Simulation summary

With HSE06, we obtain for the aluminum–zirconium complex (Al$_\text{Ga}$–Zr$_\text{Ga}$) in beta-Ga$_2$O$_3$ [C2/m, No. 12] a binding energy E$_b$ (energy released on pairing) for Al$_\text{Ga}^{0}$ + Zr$_\text{Ga}^{+}$ → (Al$_\text{Ga}$–Zr$_\text{Ga}$)$^{+}$ of 0.03 eV. With r2SCAN, we obtain for Si on Ga's site next to interstitial F in InGaZnO4 [P2/m] (an ordered alloy) (remark: Si_Ga–F_i(0) can rearrange into a lower defect; Si_Ga–F_i can rearrange into a lower defect; F_i can rearrange into a lower defect) a binding energy E$_b$ (energy released on pairing) for Si$_\text{Ga}^{+}$ + F$_\text{i}^{-}$ → (Si$_\text{Ga}$–F$_\text{i}$)$^{0}$ of 0.32 eV.